{"compound": "As₂Ni₈Sb", "space_group": "C2/m, monoclinic", "method": "r²SCAN", "cell volume V (22 atoms) [Å³]": 267.7}
{"compound": "CaSe₄SnTl₂", "space_group": "I-42m, tetragonal", "method": "GGA-PBEsol", "cell volume V [Å³]": 441.5, "number of atoms in the cell": 16, "volume per atom [Å³]": 27.59}
{"compound": "Y2Co2Te", "space_group": "P-6m2", "method": "HSEsol", "remark": "doubtful", "cell volume V [Å³]": 109.6, "number of formula units Z": 1}
{"compound": "F₂₇Ti₇", "space_group": "R-3, rhombohedral", "method": "r2SCAN+U", "cell volume V (hexagonal axes) [Å³]": 2689, "number of atoms in the cell": 204}
{"compound": "CdCl₆Mg₂", "space_group": "C2/m, monoclinic", "method": "rev-vdW-DF2", "cell volume V [Å³]": 416.5, "number of atoms in the cell": 18}
{"compound": "AsBiS₃Se₂Sn₂", "space_group": "Cm, monoclinic", "method": "GGA-PBEsol", "cell volume V [Å³]": 454.4, "number of atoms in the cell": 18}
{"compound": "MgSnO2", "space_group": "P4mm", "method": "rev-vdW-DF2", "cell volume V (Z = 1) [Å³]": 71.84, "volume per atom [Å³]": 17.96}
{"compound": "AlGa₃PSb₃", "space_group": "Cm, monoclinic", "method": "PET-OMat-S (machine-learned potential)", "cell volume V [Å³]": 440.6, "number of atoms in the cell": 16}